When Rb2LiCeF6 (Fm-3m) is calculated with r2SCAN+U, the conventional cell volume is 662.0 Å³ and the number of atoms in the cell is 40.

When HgSc4Sb4S (R3m) is calculated with r2SCAN, the conventional cell volume (hexagonal axes, 30 atoms) is 1018 Å³.

When Co2Pd2Fe (R3m) is calculated with PET-OMat-S (machine-learned potential), the conventional cell volume (hexagonal axes) is 195.6 Å³ and the number of atoms in the cell is 15.

We ran rev-vdW-DF2 on Cd2Si2As3Cl3 (Cm) and found that its conventional cell volume is 447.0 Å³ and its number of formula units Z is 2.

When WSiC2 (P3m1) is calculated with PBEsol, the conventional cell volume (8 atoms) is 91.15 Å³.

When Ag7AuSn (Imm2) is calculated with SevenNet-l3i5 (machine-learned potential), the conventional cell volume (18 atoms) is 336.8 Å³.

We ran r2SCAN on mackinawite (FeS) (P4/nmm) and found that its conventional cell volume is 78.00 Å³, its number of atoms in the cell is 4 and its volume per atom is 19.50 Å³.

When Mg4SnZnO6 (C2/m) is calculated with r2SCAN+D3(BJ)-ATM, the conventional cell volume is 251.8 Å³, the number of formula units Z is 2 and the volume per atom is 10.49 Å³.